First-principles data

hexagonal Al3NbO6 (aluminum niobium oxide) [P63/mmc] was studied in r2SCAN meta-GGA, where its unit cell volume equals 790.4 Å³ and its number of formula units Z equals 8.
Cu3Au-type HfRh3 was studied in LAK, where its unit cell volume equals 62.76 Å³ and its number of formula units Z equals 1.
Within WC, tetragonal NaBrF [I4/mmm] is found to have a conventional cell volume (Z = 4) of 227.4 Å³.
cubic Cs2RbAgF6 (cesium rubidium silver fluoride) [Fm-3m] was studied in SevenNet-0 (machine-learned potential), where its unit cell volume equals 887.9 Å³ and its number of atoms in the cell equals 40.
Within PW91, cubic barium titanium oxide is found to have a cell volume V (Z = 1) of 64.98 Å³.
VPd4Au3 [I4/mmm] was studied in r2SCAN meta-GGA, where its unit cell volume (16 atoms) equals 252.5 Å³ and its volume per atom equals 15.78 Å³.
hexagonal intermetallic NbRuCo [P63/mmc] was studied in MACE-MPA-0 (machine-learned potential), where its conventional cell volume equals 84.46 Å³, its number of atoms in the cell equals 6 and its volume per atom equals 14.08 Å³.
Within GGA-PBE, tetragonal intermetallic Ta5W4Os9Rh2 [I4/m] is found to have a unit-cell volume of 626.4 Å³, a number of formula units Z of 2 and a volume per atom of 15.66 Å³.
Within DFT-LDA, rhombohedral NiFBr [R3m] is found to have a cell volume V (hexagonal axes) of 139.8 Å³, a number of atoms in the cell of 9 and a volume per atom of 15.53 Å³.
Within GGA-PBEsol, tetragonal intermetallic NbNi2Zn3 [P4/mmm] is found to have a cell volume V of 76.89 Å³ and a number of formula units Z of 1.
Sn4Ge7C [P3m1] was studied in PET-OMat-S (machine-learned potential), where its cell volume equals 311.1 Å³ and its number of atoms in the cell equals 12.
orthorhombic intermetallic MoNi3 [Pmmm] was studied in PET-OMat-S (machine-learned potential), where its unit-cell volume equals 47.67 Å³ and its number of formula units Z equals 1.